Within r2SCAN, Mn2Co4Zn3 (space group P-3m1) is found to have a magnetisation of 1.29 T and a spin polarisation at Fermi level of -50 %.

Ba2CrH6 (space group Fm-3m) was studied in r2SCAN, where its magnetisation equals 0.28 T and its spin polarisation at Fermi level equals -36 %.

Ag3ReBr2Cl6 (space group C2/m) was studied in r2SCAN+rVV10, where its magnetisation equals 0.080 T and its spin polarisation at Fermi level equals 100 %.

Within r2SCAN+U, Mn3Ti3Sb2O16 (space group P1) is found to have a magnetisation of 0.46 T.